CaNiCu₂ (R3̄m, no. 166); r²SCAN; ε1 at 633 nm -5.7; imaginary part of the dielectric function at 633 nm 17
Sn₂Se₃ (Pnma, no. 62), temperature: 600, bands: hse06, carriers: electrons, doping: 19; strained cells' levels (r2SCAN, without spin-orbit coupling); electron DP constant 1.6 eV
Nb₂RuAu (P4/mmm, no. 123); r²SCAN; ΔHf -0.18 eV/atom
K₃Mn(CO₃)(PO₄) (P2₁/m, no. 11); r2SCAN+U; maximum integrated spin magnetization within an atomic sphere 4.18 μ_B
CdAsP (Pna2₁, no. 33), point defect Znᵢ; the study of a defect (r2SCAN, against HSE06's band edges); E_form (mid-gap Fermi level, growth conditions favoring the defect) 1.95 eV; ΔEf of the interstitial (EF at mid-gap, μ of the pure element) 1.33 eV
MnSO3·3H2O (P21/c), (001) surface, ending in half a plane of H over half a plane of H and O, from the bulk band edges; r2SCAN+U+rVV10; surface electron affinity (EA) 0.51 eV
ZrVS₄ (Cm, no. 8); HSE06+D3(BJ); minimum optical phonon frequency ω_min at the Γ point (imaginary modes negative) 88.99 1/cm
YAgNi (Imma, no. 74); MACE-MPA-0 (machine-learned potential); minimum optical phonon frequency ω_min at the Γ point (imaginary modes negative) 32.52 1/cm
LaYSc₂ (Fm3̄m, no. 225); r²SCAN; absorption cross section per unit volume of a small sphere in water from 400 to 700 nm 19 μm²/μm³; absorption cross section per unit volume of a small sphere in water from 700 to 1350 nm 6.5 μm²/μm³
ScPd₂Zn (Fm3̄m, no. 225); r²SCAN; CIE 1976 lightness 69; redness (a*) 1; CIELAB b* (+ yellow, − blue) 6; CIELAB chroma 6
Rb2PaNp2Se6 (C2/m); r2SCAN+rVV10; energy above the ground-state hull 15 meV per atom; crystal binding energy relative to isolated atoms 4.89 eV/atom; D_calc 5.92 g/cm^3; formation enthalpy with spin-orbit coupling -1.682 eV/atom
Na₂BiPaO₆ (R3, no. 146); r²SCAN; Bi–O nearest-neighbor distance 2.09 Å; Pa–O nearest-neighbor distance 2.15 Å; Na–O nearest-neighbor distance 2.37 Å
P4/mmm FeNi(101)/R3̄m GeSb₂Te₄(0001) interface; r2SCAN+rVV10 (remark: this method failed a lab check: work of separation); ideal work of separation 1.42 J/m2
YCuZnAl (F4̄3m, no. 216); r²SCAN; Cu–Al nearest-neighbor distance 2.82 Å; Y–Zn nearest-neighbor distance 2.82 Å
LaSc₀.₂₅In₀.₇₅O₃/Ba₀.₅Sr₀.₅HfO₃, pseudomorphic on Ba₀.₅Sr₀.₅HfO₃(001); a dielectric-dependent hybrid + SOC; valence band step from Ba₀.₅Sr₀.₅HfO₃ to LaSc₀.₂₅In₀.₇₅O₃ 0.491 eV; theoretical band gap Eg of LaSc₀.₂₅In₀.₇₅O₃ 5.405 eV; theoretical band gap Eg of Ba₀.₅Sr₀.₅HfO₃ 6.000 eV
tetragonal BaTiO₃, point defect Ni_Ti; r2SCAN with HSE06 band edges (remark: further charges may be stable; By its imaginary polar vibration the perfect crystal would distort at 0 K, and these numbers are for the undistorted form); no. of unpaired electrons for defect charge 0 0.00; no. of unpaired electrons for defect charge -2 2
KEu(SO4)2 (P-1); r²SCAN; density of states effective mass for electrons 7.6 m_0; NC (300 K) 5.2e+20 cm⁻³; CB1–CB2 separation within the CBM spin channel 0.01 eV; separation between the spin-up and spin-down conduction band minima 4.01 eV; effective mass (holes) 15 m_0; hole DOS effective mass 11 m_0
Cu2CdSnSe3Te (Cm), -0.5% biaxial strain in the (010) plane; PET-OMAD-S+D3(BJ) (machine-learned potential); minimum optical phonon frequency ω_min at the Γ point (imaginary modes negative) 37.73 1/cm
CdZnSeS (P3m1, no. 156), n-type carriers; r2SCAN + SOC; thermoelectric power at 300 K and a carrier density of 1e+18 cm⁻³ -250 μV K⁻¹; thermoelectric power at 300 K and a carrier density of 1e+19 cm⁻³ -92 μV K⁻¹; thermoelectric power at 300 K and a carrier density of 1e+20 cm⁻³ -26 μV K⁻¹
YCrS3 (Pnma); HSE; ion-clamped dielectric constant 8.48; RI 2.91; Δn 0.123; reflectance R (hν < Eg) 0.239; αe 16.2 Å³ per formula unit
2H-WSe₂, point defect Zn_W; r2SCAN+rVV10 with HSE06 band edges (remark: further charges may be stable); (+1/0) thermodynamic transition level above the valence band edge 0.05 eV; (+1/0) thermodynamic transition level below the conduction band edge 1.45 eV; (0/-1) thermodynamic transition level above the valence band edge 0.37 eV; (0/-1) thermodynamic transition level below the conduction band edge 1.13 eV; (-1/-2) thermodynamic transition level above the valence band edge 1.10 eV; (-1/-2) thermodynamic transition level below the conduction band edge 0.40 eV
MgZnF4 (Cmmm); r²SCAN; average volume per atom 11.2 Å3/atom
PbTeO₃ (P4₁, no. 76); r²SCAN (remark: signs depend on the cell's orientation); Pockels tensor component r33 -4.39 pm/V; Pockels tensor component r13 -1.29 pm/V; Pockels tensor component r51 0.08 pm/V; Pockels tensor component r41 0.06 pm/V
Ra₂LaMoO₆ (Fm3̄m, no. 225), under biaxial strain of -1.5% in the (001) plane, other dimensions fixed; GGA-PBEsol; minimum optical phonon frequency ω_min at the Γ point (imaginary modes negative) -78.47 1/cm
NbCr₂GaC₂ (P6₃/mmc, no. 194), double counting: fixed, bands: pbesol, kelvin: 600; PBEsol+DMFT at 600 K with a fixed double counting; minimum of the magnetic-ion character at the VBM and at the CBM (DMFT, 0 if gapless or if the gap is set by a wide band) 0.00 %
interstitial hydrogen segregated at the WSi₂(110)/Si(001) interface, areal density 1.12 × 10¹⁴ cm⁻²; HSE (remark: an idealized interface; the same calculation in r2SCAN failed its lab check); ΔE (interstitial in Si bulk minus main interface site) 2.11 eV; energy at an interstitial site in the interface with respect to the main interfacial site 0.00 eV; E(interstitial in WSi₂ bulk) − E(main interface site) 1.63 eV
In₂NpSbO₈ (Cmmm, no. 65); r²SCAN; average Bader charge of In 2.04 e; average Bader charge of Np 2.73 e; average Bader charge of Sb 3.08 e; average Bader charge of O -1.24 e
Ca₂FeAl₂Si₄BO₁₆ (P1̄, no. 2); HSE; size of the largest magnetic moment inside any iron atomic sphere 3.99 μ_B; size of the largest magnetic moment inside any oxygen atomic sphere 0.13 μ_B
MgLa₂Zn₄Si₃ (P4̄m2, no. 115); MACE-MPA-0 (machine-learned potential); c44 49.48 GPa; Hill-averaged Poisson ratio 0.258
TlSr(CO₃)₂ (C2/c, no. 15); r²SCAN; ΔHf -1.76 eV/atom
CsBeNpTe₃ (P2₁/m, no. 11); r2SCAN+rVV10; Be–Te nearest-neighbor distance 2.42 Å; Np–Te nearest-neighbor distance 3.13 Å; Cs–Te nearest-neighbor distance 3.78 Å
I4₁md TaP(103)/C2/m Y₂Si₂O₇(110) interface; r2SCAN+rVV10; minimum distance across the interface d_min 1.77 Å; interfacial dipole energy 1.53 eV